First-principles data

compound, symmetry, method, remark, elastic constant C44 [GPa], Poisson's ratio (Hill average), longitudinal speed of sound in a polycrystal [km/s], transverse speed of sound in a polycrystal [km/s], elastic Debye temperature [K]
hexagonal B₆V₂W, P6/mmm, PET-OMAD-S (machine-learned potential), -, 195.2, 0.232, 7.951, 4.696, 773.4
tetragonal Cs₃O₄Re, I4̄2m, MACE-MPA-0+D3(BJ) (machine-learned potential), doubtful: it relaxed to a cell whose proportions differ from the given one's by over 8%, 8.95, 0.372, 2.679, 1.208, 141.4
tetragonal LaPb₂Ru₂Sr, P4mm, DFT-PBEsol, -, 10.83, 0.314, 3.143, 1.638, 184.9
tetragonal Au₂GeHgTe₄, I4̄2m, SevenNet-0 (machine-learned potential), -, 7.52, 0.430, 2.675, 0.935, 98.77